First-principles data

Calculations on Rh6FeIr (P-3m1) with BEEF-vdW (remark: another spin order may be lower) yield a magnetic moment of 4.41 μB per formula unit.

With PBEsol, we obtain for CrBe2 (P63/mmc) a net magnetic moment of 0.00 μB per formula unit.

Calculations on Al1 La1 N2 (P212121) with r²SCAN yield a magnetic moment of 0.00 μB/formula unit.

Calculations on Gd5 O12 Sc1 Te1 (P1) with HISS (remark: another spin order may be lower) yield a total magnetic moment per formula unit of 35.00 μB.

Calculations on Cs1 Cu1 O1 (P-3m1) with r²SCAN+U yield a total spin moment per formula unit of 0.00 μB.

With r²SCAN, we obtain for Cu2 Mg7 O9 (P-1) a total magnetic moment of 0.00 μB/formula unit.

Calculations on Fe1 Pd1 Pt2 (P4/mmm) with LDA (remark: not the ground state) yield a total magnetic moment of 3.36 μB per formula unit.

Calculations on Fe1 Se4 Ta4 Te4 (F-43m) with LDA (remark: not the ground state) yield a net magnetic moment of 4.08 μB per formula unit.

With r²SCAN, we obtain for ZnHfN2 (Pna21) a net moment of 0.00 μB/formula unit.

Calculations on K1 Na4 Sb4 (Immm) with r²SCAN+rVV10 yield a net magnetic moment of 0.00 μB/formula unit.

With r²SCAN, we obtain for Pt2 Y3 Zn3 (Cmcm) a net magnetic moment per formula unit of 0.00 μB.

Calculations on CeZr6Sn16TcO48 (P-31m) with r²SCAN (remark: the magnetic order is undecided) yield a magnetic moment of 3.00 μB per formula unit.

With SOGGA, we obtain for Fe1 Mn2 Ni1 (I-4m2) (remark: doubtful) a total magnetic moment of 2.04 μB per formula unit.

With r²SCAN+rVV10, we obtain for K3Bi3US8 (R-3m) a net moment of 0.00 μB per formula unit.

Calculations on Fe4 Pb1 Si3 (R3) with PBE (remark: another spin order may be lower) yield a total spin moment of 4.13 μB/formula unit.

With r²SCANh, we obtain for Ca7 Mg1 Mo8 O32 (I-4) a total magnetic moment of 0.00 μB/formula unit.

With r²SCAN, we obtain for Fe1 Li1 O4 V1 (Imma) a magnetic moment per formula unit of 4.00 μB.

With r²SCAN+rVV10, we obtain for Cd4 S7 Se1 Zn4 (P1) a magnetic moment per formula unit of 0.00 μB.

With r²SCAN, we obtain for N4 P2 Sr1 (Cm) a magnetic moment of 0.00 μB/formula unit.

With r²SCAN+rVV10, we obtain for NpPd2Te (Fm-3m) a magnetic moment of 0.00 μB per formula unit.

Calculations on Cr1 Pt5 (P4/mmm) with r²SCAN+rVV10 (remark: another spin order may be lower) yield a net magnetic moment per formula unit of 2.22 μB.

With r²SCAN, we obtain for Al3 Ba1 Ti5 (P4/nmm) (remark: the magnetic order is undecided) a magnetic moment of 0.12 μB/formula unit.

Calculations on Ba4 Ge4 Mn1 Zn3 (I-42m) with LDA (remark: another spin order may be lower) yield a net moment per formula unit of 4.39 μB.

With LDA (VWN), we obtain for Fe1 Nb1 Pt2 (P4/mmm) (remark: other calculations of this phase find no net moment) a magnetic moment of 0.95 μB per formula unit.

Calculations on C2 Gd1 (I4/mmm) with r²SCAN+D4 (remark: in its own antiferromagnetic order) yield a total magnetic moment per formula unit of 0.00 μB.

Calculations on Al4 Co2 Mn1 Ni1 (Cmmm) with PBEsol (remark: another spin order may be lower) yield a total magnetic moment per formula unit of 0.74 μB.

With r²SCAN+rVV10, we obtain for Pb3 Te4 (R-3m) a net magnetic moment per formula unit of 0.00 μB.

Calculations on N3 Ti2 Y1 (I4/mmm) with r²SCAN yield a magnetic moment of 0.00 μB/formula unit.

With r²SCAN, we obtain for As1 Bi12 O20 (I23) a magnetic moment per formula unit of 0.00 μB.

With r²SCAN, we obtain for Ga1 O4 P1 (Cmm2) a total spin moment of 0.00 μB/formula unit.

With PBE+U, we obtain for Co1 Na4 O5 Sb1 (Cmcm) (remark: another spin order may be lower) a total magnetic moment of 3.35 μB/formula unit.

Calculations on F1 H1 Ni1 O1 (R3m) with r²SCAN+U+rVV10 (remark: the magnetic order is undecided) yield a magnetic moment of 0.00 μB per formula unit.